DFT results

| Compound | Space group | Theory | Result |
|---|---|---|---|
| KOsH2Br8 | P-1 | r2SCAN+rVV10 | field gradient Vzz (K) -1.54 ×10²¹ V/m²; field gradient's asymmetry (K) 0.33; quadrupole coupling size (K) 2.25 MHz; highest NQR line (K) 1.15 MHz; field gradient Vzz (H) 1.51 ×10²¹ V/m²; field gradient's asymmetry (H) 0.02 |
| La2PtCu3As4 | P-4m2, no. 115 | r2SCAN | field gradient Vzz (La) 2.20 ×10²¹ V/m²; field gradient's asymmetry (La) 0.33; quadrupole coupling size (La) 11.0 MHz; highest NQR line (La) 2.32 MHz |
| Cs4Na3CeF12 | Im-3m, no. 229 | r2SCAN | field gradient Vzz (Cs) 9.48 ×10²¹ V/m²; field gradient's asymmetry (Cs) 0.57; quadrupole coupling size (Cs) 0.786 MHz; highest NQR line (Cs) 0.163 MHz; field gradient Vzz (Na) 1.49 ×10²¹ V/m²; field gradient's asymmetry (Na) 0.21 |
| CsNpCuPo3 | Cmcm, no. 63 | r2SCAN+rVV10 | field gradient Vzz (Cs) 3.56 ×10²¹ V/m²; field gradient's asymmetry (Cs) 0.60; quadrupole coupling size (Cs) 0.295 MHz; highest NQR line (Cs) 0.061 MHz; field gradient Vzz (Cu) 0.52 ×10²¹ V/m²; field gradient's asymmetry (Cu) 0.18 |